DFT results

We ran r²SCAN+rVV10 on Hg3HfO2F6 (R-3m) and found that its calculated least direct gap with spin-orbit coupling is 1.13 eV.
When Ag3(AsF6)I2 (C2/m) is calculated with r²SCAN+rVV10, the calculated least direct gap with spin-orbit coupling is 2.05 eV.